Simulation summary

Formula, Symmetry, Method, Result
CH3N3O2S, P-1, rVV10, unit cell volume 223.3 Å³; number of atoms in the cell 20
Cs2AgSbCl6 double perovskite, Fm-3m, DFT (PBEsol), volume of the conventional unit cell 1182 Å³; number of formula units Z 4
Hf₅C₂, P3̄m1, r2SCAN meta-GGA, unit cell volume 119.7 Å³; number of formula units Z 1
SnYLiTe₃, Imm2, r²SCAN+rVV10, unit cell volume 359.8 Å³; number of atoms in the cell 12
SiS₂, P2₁/c, HSE06+D3(BJ), unit cell volume (Z = 4) 261.7 Å³
HfTaNbC3, Imm2, DFT (PBEsol), volume of the unit cell (12 atoms) 136.1 Å³
PbFe2ZrO6, R32, SevenNet-0 (machine-learned potential), "unit-cell volume (hexagonal axes, Z = 3) 361.9 Å³; volume per atom 12.06 Å³"
Mg₅S₄Te, I4̄m2, MACE-MPA-0 (machine-learned potential), unit-cell volume 507.0 Å³; number of formula units Z 2